Computed values

According to HSE06, a v_Zn-v_Zn pair in wurtzite zinc(II) oxide in P6₃mc, hexagonal has a complex binding energy (v_Zn²⁻ + v_Zn⁻ -> (v_Zn-v_Zn)³⁻, energy cost of separating the pair) of -0.05 eV.

According to HSE06, a Mg_Si-As_Si pair in quartz (silicon dioxide) in P3₂21, trigonal has a complex binding energy (EF = Ev + Eg/2, energy cost of separating the pair) of 2.66 eV.